DFT results

Co3Ni in Pm-3m (at 6 GPa) was studied in HISS, where its net spin moment equals 1.58 μ_B/atom.
Within HSEsol, Li4SeS4 in C2/m is found to have a computed E_g (direct) of 2.40 eV, a density of 1.92 g/cc and a signed distance to the hull of all other phases (positive above) of 117 meV atom⁻¹.
CaVAs2O7 in P21/c, no. 14 was studied in r2SCAN+U, where its computed bandgap equals 2.19 eV.
Within r2SCAN+rVV10, C19H11Cl2CuN3OS2 in P-1, no. 2 is found to have a ΔE_hull of 285 meV atom⁻¹, a cohesive energy per atom of 5.24 eV atom⁻¹ and a density of 1.83 g/cc.